Calculations on orthorhombic Al6Mn with r²SCAN yield a cell volume V (28 atoms) of 417.4 Å³.
Calculations on CsRbTcO4 [P21/m] with r²SCAN yield a cell volume V (Z = 2) of 297.2 Å³ and a volume per atom of 21.23 Å³.
With GGA-PBE, we obtain for brookite O2Ti [Pbca, #61] a cell volume V (24 atoms) of 264.1 Å³.
Calculations on CaN2Zn2 [P-3m1, #164] with PET-MAD-S 1.6 (machine-learned potential) yield a cell volume V (Z = 1) of 61.45 Å³.
With GGA-PBE, we obtain for Co2In9K [P6/mmm, #191] a volume of the conventional unit cell (12 atoms) of 292.2 Å³ and a volume per atom of 24.35 Å³.
With r²SCAN, we obtain for Mo2MnB2 [P4/mbm] a unit cell volume of 106.6 Å³ and a number of atoms in the cell of 10.
With r²SCAN, we obtain for MgRu2Zn [P4mm, #99] a unit cell volume (4 atoms) of 57.96 Å³.
With r2SCAN+rVV10, we obtain for KF·2H2O [Pmc21, #26] a unit cell volume of 178.9 Å³ and a number of formula units Z of 2.
Calculations on Sc17B36Te [R-3m] with r²SCAN yield a cell volume (hexagonal axes, Z = 3) of 1641 Å³.
Calculations on C2InSnY4 [P-6m2, #187] with GGA-PBEsol yield a unit cell volume of 176.2 Å³ and a number of formula units Z of 1.
With r²SCAN, we obtain for Au2Nb [Cmmm, #65] a conventional cell volume of 103.2 Å³ and a number of atoms in the cell of 6.
With PBE+D3(BJ), we obtain for Ga2NP [R3m, #160] a cell volume V (hexagonal axes, Z = 3) of 189.7 Å³.
With r²SCAN, we obtain for Al2OY4 [I4/mmm, #139] a cell volume V (Z = 2) of 337.5 Å³ and a volume per atom of 24.11 Å³.
Calculations on AgCdS4Sb [P1, #1] with GGA-PBEsol yield a unit cell volume of 519.3 Å³, a number of formula units Z of 3 and a volume per atom of 24.73 Å³.
With PBE+D3(BJ), we obtain for In4AsSb3 [Amm2] a conventional cell volume (16 atoms) of 539.9 Å³.
Calculations on Cr3TaTiV [R3m, #160] with r²SCAN yield a unit cell volume (hexagonal axes) of 247.7 Å³ and a number of atoms in the cell of 18.
Calculations on BCsS2 [C2/c, #15] with r2SCAN+rVV10 yield a unit cell volume of 406.4 Å³ and a number of atoms in the cell of 16.
With MACE-MPA-0 (machine-learned potential), we obtain for L12 FePd3 [Pm-3m, #221] a volume of the conventional unit cell of 59.22 Å³ and a number of atoms in the cell of 4.
Calculations on Ti3CoB2 [Amm2] with GGA-PBE yield a cell volume (Z = 2) of 138.2 Å³.
Calculations on CaCs2I4 [I4/mmm, #139] with HSE yield a unit-cell volume of 734.5 Å³ and a number of atoms in the cell of 14.
Calculations on Ca6MgCd3In2 [I4mm] with SevenNet-0 (machine-learned potential) yield a cell volume of 697.5 Å³ and a number of formula units Z of 2.
Calculations on Ba2NiO6U [Fm-3m, #225] with r²SCAN yield a unit cell volume (Z = 4) of 578.3 Å³ and a volume per atom of 14.46 Å³.
With HSEsol, we obtain for Br3CsCu2 [Cmcm, #63] a unit-cell volume (24 atoms) of 687.1 Å³ and a volume per atom of 28.63 Å³.
Calculations on N8P2Th2TiZn [C2, #5] with GGA-PBEsol yield a unit cell volume of 334.9 Å³, a number of formula units Z of 2 and a volume per atom of 11.96 Å³.
With r²SCAN, we obtain for Br2F4Pb3 [I4/mmm, #139] a volume of the unit cell (18 atoms) of 373.7 Å³ and a volume per atom of 20.76 Å³.
With r²SCAN, we obtain for MoNb4Ru [P4/mmm, #123] a conventional cell volume of 100.9 Å³ and a number of formula units Z of 1.
With GGA-PBEsol, we obtain for CSi [P-6m2, #187] a cell volume V of 17.90 Å³, a number of atoms in the cell of 2 and a volume per atom of 8.952 Å³.
With PET-OMAD-S (machine-learned potential), we obtain for C7Si6Sn [R3m, #160] a unit cell volume (hexagonal axes) of 466.1 Å³ and a number of formula units Z of 3.
With GGA-PBE, we obtain for Fe2PdRu [P4/mmm, #123] (remark: not the ground state) a unit cell volume (4 atoms) of 54.80 Å³.
With r2SCAN+rVV10, we obtain for Br3Cl3Cs2MnTl [I4/mmm, #139] a unit cell volume of 1287 Å³ and a number of formula units Z of 4.
With r²SCAN, we obtain for Ge2La3Ni4 [P-62m, #189] a unit cell volume (9 atoms) of 184.5 Å³.
Calculations on ClSbSe [P3m1, #156] with rev-vdW-DF2 yield a conventional cell volume of 83.92 Å³ and a number of formula units Z of 1.